Computed values

According to r2SCAN+rVV10, SrPdSb2 [Cmcm, no. 63] has a G-modulus of 21.0 GPa, a Young's modulus (Y) of 57.0 GPa, a Poisson's ratio ν of 0.35, a density of 6.83 g/cm3, a bulk modulus under hydrostatic loading of 63.1 GPa and an A^U of 0.40. According to r2SCAN+rVV10, C14H18Br2HgN2 [P-1, no. 2] has a Bader volume averaged over N sites of 13.8 Å³, a Bader volume averaged over H sites of 6.8 Å³, a Bader volume averaged over Hg sites of 25.4 Å³, a Bader volume averaged over C sites of 10.1 Å³ and a Bader volume averaged over Br sites of 39.4 Å³. According to OFR2, ZrAg3 [P4/nmm, no. 129] has a DOS within ~0.2 eV of EF of 0.504 states/eV per atom. According to r2SCAN, Pa3Mn2Al3 [Cmcm, no. 63] has a B0 of 87 GPa. At the r2SCAN level, AgGa6Al12 [R-3, no. 148] shows a Drude plasma energy ħΩ_p of 6.40 eV, a vF,rms of 8.59 ×10⁵ m/s, a product of resistivity and mean free path of 11.0 ×10⁻¹⁶ Ω m², a lowest free-carrier plasma energy of 6.02 eV, a maximum plasma frequency of 6.58 eV and a resistivity × MFP along the best axis of 10.5 ×10⁻¹⁶ Ω m². At the r2SCAN + spin-orbit coupling level, electron transport in Ba4O3 [P-43m, no. 215] (remark: The undoped crystal's own electrons and holes change the coefficient by 10 μV/K or more up to 10¹⁸ per cm³ at 300 K, up to 10¹⁹ at 600 K and up to 10²⁰ at 900 K, and the second set's often at heavier doping and lower temperature too. Those values hang on the gap, and on giving electrons and holes the same relaxation time. r2SCAN usually makes a gap too narrow. HSE06 gives these bands a gap of 0.46 eV) shows a Seebeck coefficient at 900 K and a carrier concentration of 1e+18 cm⁻³ of -29 μV/K, a Seebeck coefficient at 900 K and a carrier concentration of 1e+19 cm⁻³ of -60 μV/K, a Seebeck coefficient at 900 K and a carrier concentration of 1e+20 cm⁻³ of -210 μV/K and a Seebeck coefficient at 900 K and a carrier concentration of 1e+21 cm⁻³ of -102 μV/K. At the r2SCAN+rVV10 level, Na2HfSnSe4 [P2/m] shows an optical dielectric constant (real part, 633 nm) of 12 and an imaginary permittivity ε″ at 633 nm of 12. At the r2SCAN level, Mg5CdS6 [C2/m, no. 12] shows an RMS atomic displacement (S, a axis, 298 K) of 0.084 Å, an rms displacement of S along the b axis at 298 K of 0.083 Å and a 298 K rms displacement ⟨u_c²⟩^(1/2) of sulfur atoms of 0.084 Å. According to r2SCAN, ordered Hf0.5Ti1.5BiP [P3m1, no. 156] has an average volume per atom of 19.4 Å³/atom. According to r2SCAN+rVV10, CsC3N3Se3 [C2/c] has an E above hull of 400 meV atom⁻¹, a cohesive energy (E_coh) of 4.52 eV atom⁻¹ and a density of 3.29 g/cm3. According to r2SCAN, ZrAu2Zn [Fm-3m] has an unscreened free-electron (Drude) plasma energy of 5.53 eV, a lowest volume plasmon energy Ep of 12.72 eV, a solar absorptance αs (opaque) of 43 %, a visible transmittance T_vis at a film thickness of 10 nm of 29 % and a ⟨ε2^inter⟩ (800–2500 nm) of 25. According to r2SCAN, Cu5O4(AsO4)2 [P-1, no. 2] has an E above hull of 68 meV atom⁻¹, a cohesive energy (E_coh) of 3.96 eV atom⁻¹ and a density of 4.98 g/cm3. At the r2SCAN level, La2Fe2S5 [Cmc21, no. 36] (remark: without LO-TO splitting) shows a highest-frequency Γ mode without LO–TO splitting of 340 cm⁻¹. According to r2SCAN, Zr4TiZn [Cmmm, no. 65] has a Zr 4d contribution to N(EF) in states per eV per Zr atom of 0.76, a Ti 3d contribution to N(EF) in states per eV per Ti atom of 0.80 and a Zn 3d contribution to N(EF) in states per eV per Zn atom of 0.012. At the rVV10 level, Re replacing Si in InSiTe3 [P-31m, no. 162] (dopant: Re, 16.7%) (remark: doubtful: the moment doesn't fit the electron count, so bands are partly filled on this k-mesh) shows a total spin moment ms of the cell of 0.514 Bohr magnetons and a highest spin magnetic moment among all atomic sites of 0.229 Bohr magnetons. At the r2SCAN level, Li2NiSi [P63/mmc, no. 194] shows a net magnetic moment μ of 0.00 μ_B/atom. At the r2SCAN level, Ca3CdO4 [Pm-3m, no. 221] (remark: doubtful) shows a hole effective mass (harmonic mean over directions) of 0.857 m₀. At the r2SCAN level, La2Ga2Ge [C2/m, no. 12] shows a perceptual lightness L* of 75, a CIELAB a* (+ red, − green) of 1, a CIELAB yellow-blue coordinate b* of 1 and a CIELAB chroma C* of 1. According to HSE06 + spin-orbit coupling, electron transport in Bi3GaO6 [Cmc21, no. 36] has a Seebeck coefficient at 900 K and a carrier concentration of 1e+18 cm⁻³ of -680 μV/K, a Seebeck coefficient at 900 K and a carrier concentration of 1e+19 cm⁻³ of -482 μV/K, a Seebeck coefficient at 900 K and a carrier concentration of 1e+20 cm⁻³ of -287 μV/K and a Seebeck coefficient at 900 K and a carrier concentration of 1e+21 cm⁻³ of -110 μV/K. At the r2SCAN level, Fe3Ni12Si [P4/mmm, no. 123] shows a zz component of the Si electric-field-gradient tensor in its principal axis system of -0.14 ×10²¹ V/m² and an EFG asymmetry parameter η at the Si site of 0.00. According to r2SCAN, SrGaAl3 [I4mm] has a second-order elastic constant C11 of 101 GPa, a second-order elastic constant C12 of 34.5 GPa, a second-order elastic constant C13 of 33.7 GPa, a second-order elastic constant C33 of 129 GPa, a second-order elastic constant C44 of 37.3 GPa and a second-order elastic constant C66 of 38.5 GPa. According to r2SCAN+U, YbVO3 [P-1] has a Bader volume averaged over Yb sites of 12.3 Å³, a Bader volume averaged over V sites of 7.3 Å³ and a Bader volume averaged over O sites of 11.7 Å³. At the r2SCAN level, Ba2AgAuIn [Imm2, no. 44] shows a DOS within ~0.4 eV of EF of 0.577 states/eV per atom and a relative energy E_rel (reference: Pmmm ordering) of -2.711 meV atom⁻¹. According to HSE06, Rb2TlInF6 [R-3, no. 148] has a calculated minimum direct band gap of 5.87 eV, a bandgap calculated with spin–orbit coupling (SOC) of 5.33 eV and a calculated direct band gap with SOC of 5.73 eV.